First-principles data

Task: estimate the DFT-r2SCAN result for Ag2Cu2O3 (No. 141).
Answer: electron band mass 2.20 m_0

Q: What does r2SCAN with spin–orbit coupling give for Cd2TeSe (I-42d) (remark: The undoped crystal's own electrons and holes change the coefficient by 10 μV/K or more up to 10¹⁸ per cm³ at 900 K, and the second set's often at heavier doping and lower temperature too. Those values hang on the gap, and on giving electrons and holes the same relaxation time. r2SCAN usually makes a gap too narrow. HSE06 gives these bands a gap of 1.27 eV)?
A: The undoped electrical conductivity over relaxation time along the a axis at 600 K is 0.00054 ×10¹⁸ per Ω m s, the undoped electrical conductivity over relaxation time along the a axis at 900 K is 0.019 ×10¹⁸ per Ω m s, the σ_c/τ (undoped, 600 K) is 0.00055 ×10¹⁸ per Ω m s and the σ_c/τ (undoped, 900 K) is 0.019 ×10¹⁸ per Ω m s.